First-principles data

C14H17N5O in P-1; r2SCAN+rVV10; effective mass of electrons at an angle of 27° to the normal of the (100) plane 6.6 m0; effective electron mass at 7° to the [110] direction 20 m0